| Crystal | Symmetry | Theory | Remark | Result |
|---|---|---|---|---|
| TlAsGe2N4 | I-4 | MACE-MPA-0 (machine-learned potential) | - | unit cell volume (16 atoms) 229.0 Å³ |
| CaS2 (calcium sulfide) | I4/mcm | DFT (PBEsol) | - | unit cell volume (12 atoms) 241.6 Å³ |
| Ge16PF31 | P1 | r²SCAN+D4 | - | unit cell volume 767.0 Å³; number of atoms in the cell 48 |
| Ti-Mo compound TiMo3 | Fm-3m | rev-vdW-DF2 | - | unit cell volume (16 atoms) 248.2 Å³ |
| MgPb4S2Se3 | R3m | DFT (PBEsol) | - | unit cell volume (hexagonal axes, Z = 3) 769.9 Å³; volume per atom 25.66 Å³ |
| Ta-Mo compound TaMo2 | I4/mmm | PET-OMAD-S (machine-learned potential) | - | unit cell volume (Z = 2) 96.06 Å³ |
| KSbS2 | C2/c | hybrid DFT (HSE06) | - | unit cell volume 486.2 Å³; number of atoms in the cell 16; volume per atom 30.39 Å³ |
| Sn2PtS3Se3 | P3m1 | DFT (LDA) | doubtful: it relaxed to a cell whose proportions differ from the given one's by over 8% | unit cell volume 192.3 Å³; number of formula units Z 1 |